First-principles data

compound	space group	case	theory	n(589 nm) with SOC (for ħω < direct Eg)	birefringence Δn at 589 nm for a photon energy below the direct gap with spin-orbit coupling included
Tl(BF4)F2	P21, #4	gap: HSE06, wavelength: 589, thickness: 500	r2SCAN with spin-orbit coupling, by independent particles and with the shift to HSE06's gap, at 589 nm	1.58	0.070